Calculated properties

BaSrRu2O6 in P63/mmc by PBEsol+DMFT -> Sommerfeld coefficient γ 37.70 mJ/(mol K²)
Mg2AgGaTe4 in I-42m by r²SCAN -> lowest zone-center optical phonon frequency (negative if imaginary) 40.07 cm⁻¹, average linear CTE at room temperature 6.944 ×10⁻⁶ K⁻¹, overall Grueneisen parameter (T = 300 K) 0.703, C_p(300 K) 191.12 J/(mol K), absolute entropy at 298.15 K 331.68 J/(mol K)